Computed values

crystal  space group  case  theory  remark  result  expt.
lanthanum rhenium nitride LaReN₃  R-3c, rhombohedral  -  DFT (r2SCAN)  -  cell volume per atom 12.2 Å3/atom  -
rhombohedral Sb₂Se₃  R-3m, rhombohedral  sheet, layer number N = 1  r²SCAN+D3(BJ)  -  energy of cleavage 0.33 J/m^2  -
ordered Cd₀.₅Zn₀.₅GeO₃  R3, rhombohedral  -  DFT (PBEsol)  -  static k value 15.1  -
cesium neptunium oxide CsNp₂O₇  P4mm, tetragonal  -  DFT (r2SCAN)  -  crystal density 6.47 g/cm³; decomposition energy ΔE_d (compound minus competing phases) 40 meV/atom; cohesive energy E_c 5.63 eV/atom  -
NaFeSe2  C2/c  -  r²SCAN+rVV10  -  calculated direct gap E_g^dir 1.33 eV  -
potassium vanadium oxide K₂V₇O₁₁  C2, monoclinic  -  r²SCAN+U  -  magnetic moment per atom 0.00 μB/atom  -
Hg₂Zn₂(SO₄)₃  P1, triclinic  -  DFT (r2SCAN)  -  magnetic moment per atom 0.00 μB/atom  -
LiOH·3H₂O  P1, triclinic  -  r²SCAN+D4  -  cell volume per atom 6.8 Å3/atom  -
cristobalite-type BAsO₄  -  -  vdW-DF-cx  -  calculated minimum direct band gap 4.809 eV  -
lithium zinc cobalt fluoride LiZnCoF₆  P4₂nm, tetragonal  -  harmonic phonons (r²SCAN+U, with PBEsol+U's Born charges)  -  lowest optical phonon frequency at Γ from r2SCAN+U (negative if imaginary) 66 cm-1; highest Γ-point phonon frequency without LO-TO splitting (r2SCAN+U) 568 cm-1; lowest phonon frequency at cell-doubling wave vectors (r2SCAN+U, negative if imaginary) 51 cm-1; r2SCAN+U most negative phonon frequency (0 if no imaginary modes) 0 cm-1; upper limit of the r²SCAN+U phonon spectrum 586 cm-1; ⟨ω_ph⟩ (r2SCAN+U) 289 cm-1  -
MgPt intermetallic  P4/mmm, tetragonal  -  DFT (PBEsol)  -  smallest principal value of the phonon-limited resistivity tensor at 300 K with spin-orbit coupling (SOC) 2.56 μΩ cm; electrical resistivity anisotropy ratio (max/min) including spin-orbit coupling 1.31; phonon-limited resistivity at 77 K from the Ziman formula, including spin-orbit coupling 0.58 μΩ cm; phonon-limited TCR at 300 K with SOC 0.356 % per K; Drude relaxation time at 300 K with spin-orbit coupling 35.1 fs; ħω_p (PBEsol+SOC) 6.77 eV  -
lithium bismuth iron oxide Li₂BiFe₃O₈  P4₃32, cubic  compare: mixture  DFT (LDA)  -  LDA equilibrium volume 9.98 Å3/atom; formation energy in the local density approximation -1.668 eV/atom; largest magnetic moment on any atom from DFT-LDA 1.11 Bohr magnetons  -
barium tin telluride BaSnTe₂  R-3m, rhombohedral  temperature: 600, carriers: holes, doping: 19  DFT (PBEsol)  -  DP constant for holes 1.5 eV; ε_inf specified in the AMSET settings 11.7; ε_s (AMSET input) 32.3; ħω_po 15 meV  -
terbium nickel antimonide TbNi₂Sb₂  P4/nmm, tetragonal  -  DFT (r2SCAN)  4f moments left out  magnetic moment per atom 0.00 μB/atom  -
titanium carbide Ti₇C  P-3m1, trigonal  -  DFT (r2SCAN)  -  cell volume per atom 15.9 Å3/atom  -
O3-KCrO₂  -  -  r²SCAN+U+rVV10  -  magnetic moment per atom 0.00 μB/atom  -
ordered Sc₀.₅In₀.₅N  P4/mmm, tetragonal  biaxially strained by -3% in the (001) plane, cell otherwise fixed  DFT (PBEsol)  doubtful  static k value 47.7  -
CsSiPTe  Cc  -  DD-r²SCANH with spin-orbit coupling  -  DD-r2SCANH minimum direct gap minus fundamental gap 0.13 eV  -
CuW₃Te₂I₃  P-1, triclinic  -  r²SCAN+rVV10  -  crystal density 8.63 g/cm³; decomposition energy ΔE_d (compound minus competing phases) 123 meV/atom; cohesive energy E_c 4.33 eV/atom  -
sodium lithium titanium oxide NaLi₃TiO₄  I4/m, tetragonal  gap: G0W0  the Bethe-Salpeter equation (on r²SCAN's bands)  -  BSE-calculated electron–hole binding energy of the lowest-lying spin-singlet exciton 2.378 eV; energy offset ΔE of the lowest optically bright exciton from the lowest singlet state 255 meV; offset above S_1 of the lowest singlet exciton that is not optically dark 7 meV; total oscillator strength f_tot of the first bright exciton 0.36 per nm³; polarization-maximized oscillator strength of the lowest bright excitonic transition 0.5 per nm³; exciton singlet–triplet splitting 315.4 meV  -
manganese aluminum oxide MnAlO₃  P-1, triclinic  -  r²SCAN+U  -  crystal density 4.58 g/cm³; decomposition energy ΔE_d (compound minus competing phases) 41 meV/atom  -
PdCl2  C2/m  -  r²SCAN+rVV10  -  heat of formation -0.67 eV/atom  PdCl2 (phase not stated): formation enthalpy -45.4 kcal/mol (298 K)
calcium antimonide Ca₅Sb₃  P6₃/mcm, hexagonal  -  DFT (PBE)  -  heat of formation -1.00 eV/atom  -
europium silver silicide EuAg₂Si₂  I4/mmm, tetragonal  -  DFT (PBE)  -  largest local moment 6.69 Bohr magnetons; saturation magnetization 0.00 T; Fermi-level spin polarization magnitude 0.0 %; magnetic energy difference ΔE = E_other − E_FM (lowest-energy other order) -11 meV per magnetic atom  -